| Formula | Symmetry | Case | Functional | Remark | Result |
|---|---|---|---|---|---|
| LuCoSi (lutetium cobalt silicide) | P4/nmm | - | PBEsol+DMFT | - | electronic specific-heat coefficient γ 6.258 mJ/(mol K²) |
| Ag2CuSbO4 | P21/c | - | PET-MAD, harmonic, at constant volume, on a structure that the potential relaxed and DFT didn't | - | lattice specific heat C_v at 298 K (harmonic phonons, ML potential) 164.0 J/(mol K) |
| GdCoB4 (gadolinium cobalt boride) | Pbam | - | r²SCAN | - | convex hull distance ΔE_hull 19 meV/atom; cohesive energy per atom 6.14 eV per atom; total DOS at the Fermi energy 0.05 per eV per atom; unrenormalised electronic heat capacity coefficient 0.78 mJ/(mol K²); mass density 7.42 g/cc |
| NiSiF6 | R-3 | - | r2SCAN+U | - | heat capacity at 50 K and constant volume 18.4 J/(mol K); heat capacity at 100 K and constant volume 56.8 J/(mol K); heat capacity at 200 K and constant volume 115.2 J/(mol K); heat capacity at 298 K and constant volume 148.0 J/(mol K); heat capacity at 600 K and constant volume 183.2 J/(mol K); heat capacity at 1000 K and constant volume 193.6 J/(mol K) |
| Ga2AlPAs2 | Cm | - | GGA-PBEsol | - | lowest zone-center optical phonon frequency (negative if imaginary) 82.13 cm^-1; α_V/3 (300 K) 4.539 ×10⁻⁶ K⁻¹; heat-capacity-weighted average of the mode Grüneisen parameters at 300 K 0.602; isobaric heat capacity at 300 K 134.70 J/(mol K); S at 298.15 K 176.58 J/(mol K) |
| TiCd | P4/nmm | - | r²SCAN | - | convex hull distance ΔE_hull 0.0 meV/atom; cohesive energy per atom 2.95 eV per atom; total DOS at the Fermi energy 0.58 per eV per atom; unrenormalised electronic heat capacity coefficient 2.76 mJ/(mol K²); mass density 7.08 g/cc |
| VNi intermetallic | Pm-3m | - | PBEsol+DMFT | - | electronic specific-heat coefficient γ 18.452 mJ/(mol K²) |
| LiCa2LaZr4As8O32 | I-42m | element: Li | a learned potential, harmonic, at constant volume, without any electrons' part, on a structure that the potential relaxed and DFT didn't | - | lattice specific heat C_v at 298 K (harmonic phonons, ML potential) 859 J/(mol K) |
| Ni6Be5B (nickel beryllium boride) | Cmmm | - | r²SCAN | - | convex hull distance ΔE_hull 35 meV/atom; cohesive energy per atom 4.82 eV per atom; total DOS at the Fermi energy 0.38 per eV per atom; unrenormalised electronic heat capacity coefficient 10.8 mJ/(mol K²); mass density 6.64 g/cc |
| La2Ga3Si | Pmm2 | - | r²SCAN | - | convex hull distance ΔE_hull 0.0 meV/atom; cohesive energy per atom 4.34 eV per atom; total DOS at the Fermi energy 0.38 per eV per atom; unrenormalised electronic heat capacity coefficient 5.34 mJ/(mol K²); mass density 6.16 g/cc |
| HfV2S4Se2 | P-3m1 | - | PBEsol+DMFT | - | electronic specific-heat coefficient γ 51.111 mJ/(mol K²) |
| Fe4NiPt3 intermetallic | C2/m | - | r²SCAN | - | convex hull distance ΔE_hull 8 meV/atom; cohesive energy per atom 5.33 eV per atom; total DOS at the Fermi energy 0.55 per eV per atom; unrenormalised electronic heat capacity coefficient 10.32 mJ/(mol K²); mass density 13.55 g/cc; formation enthalpy with spin-orbit coupling -0.275 eV per atom |
| ZrMn6Ge6 | P6/mmm | - | r²SCAN | - | vibrational entropy at 50 K 20 J/(mol K); vibrational entropy at 100 K 99 J/(mol K); vibrational entropy at 200 K 256 J/(mol K); vibrational entropy at 298 K 370 J/(mol K); vibrational entropy at 600 K 588 J/(mol K); vibrational entropy at 1000 K 750 J/(mol K) |
| Y5ScAg6 | Cmmm | - | r²SCAN | - | convex hull distance ΔE_hull 8 meV/atom; cohesive energy per atom 3.79 eV per atom; total DOS at the Fermi energy 0.63 per eV per atom; unrenormalised electronic heat capacity coefficient 17.9 mJ/(mol K²); mass density 6.79 g/cc |
| Ba2Cd2As3 (barium cadmium arsenide) | C2/m | - | r2SCAN+rVV10 | - | vibrational entropy at 50 K 49.0 J/(mol K); vibrational entropy at 100 K 128.8 J/(mol K); vibrational entropy at 200 K 235.2 J/(mol K); vibrational entropy at 298 K 302.4 J/(mol K); vibrational entropy at 600 K 422.1 J/(mol K); vibrational entropy at 1000 K 511.0 J/(mol K) |
| Sc3AuN (scandium gold nitride) | R-3c | - | r²SCAN | - | convex hull distance ΔE_hull 0.0 meV/atom; cohesive energy per atom 5.39 eV per atom; total DOS at the Fermi energy 0.75 per eV per atom; unrenormalised electronic heat capacity coefficient 8.85 mJ/(mol K²); mass density 6.82 g/cc; formation enthalpy with spin-orbit coupling -1.356 eV per atom |
| Ni3Sn alloyed with Cu at 9 of 18 Ni positions and Zn at 2 of 6 Sn positions | - | - | r²SCAN | it fails the test of stability | (V_compound − V_elements)/V_elements -10.44 %; enthalpy of formation from the elements -0.0920 eV/atom; energy above the convex hull of competing phases 0.0609 eV/atom |
| Sr2Ag4GaAl3 intermetallic | P-4m2 | - | r²SCAN | - | convex hull distance ΔE_hull 81 meV/atom; cohesive energy per atom 3.13 eV per atom; total DOS at the Fermi energy 0.47 per eV per atom; unrenormalised electronic heat capacity coefficient 11.0 mJ/(mol K²); mass density 5.72 g/cc |
| Nb3Ir2Pt intermetallic | P4/mmm | - | r²SCAN | - | convex hull distance ΔE_hull 0.0 meV/atom; cohesive energy per atom 7.17 eV per atom; total DOS at the Fermi energy 0.79 per eV per atom; unrenormalised electronic heat capacity coefficient 11.22 mJ/(mol K²); mass density 14.88 g/cc; formation enthalpy with spin-orbit coupling -0.629 eV per atom |
| Y3IrPt2Sn3 intermetallic | P-62m | - | r²SCAN | - | convex hull distance ΔE_hull 0.0 meV/atom; cohesive energy per atom 5.64 eV per atom; total DOS at the Fermi energy 0.39 per eV per atom; unrenormalised electronic heat capacity coefficient 8.28 mJ/(mol K²); mass density 10.36 g/cc; formation enthalpy with spin-orbit coupling -1.115 eV per atom |
| CuAsO4 | I41md | - | PBEsol+DMFT | - | electronic specific-heat coefficient γ 4.740 mJ/(mol K²) |
| InAl2P2As | Cm | - | GGA-PBEsol | - | lowest zone-center optical phonon frequency (negative if imaginary) 77.29 cm^-1; average high-frequency dielectric constant 9.603; α_V/3 (300 K) 3.287 ×10⁻⁶ K⁻¹; heat-capacity-weighted average of the mode Grüneisen parameters at 300 K 0.468; isobaric heat capacity at 300 K 130.80 J/(mol K); S at 298.15 K 164.40 J/(mol K) |
| CuAu-ordered CuAlSe2 | - | - | r2SCAN+rVV10 | - | heat capacity at 50 K and constant volume 34.0 J/(mol K); heat capacity at 100 K and constant volume 62.4 J/(mol K); heat capacity at 200 K and constant volume 85.6 J/(mol K); heat capacity at 298 K and constant volume 92.8 J/(mol K); heat capacity at 600 K and constant volume 98.0 J/(mol K); heat capacity at 1000 K and constant volume 99.2 J/(mol K) |
| Mg4In3Bi intermetallic | Pmma | - | r²SCAN | - | convex hull distance ΔE_hull 98 meV/atom; cohesive energy per atom 2.13 eV per atom; total DOS at the Fermi energy 0.41 per eV per atom; unrenormalised electronic heat capacity coefficient 7.76 mJ/(mol K²); mass density 5.65 g/cc; formation enthalpy with spin-orbit coupling -0.083 eV per atom |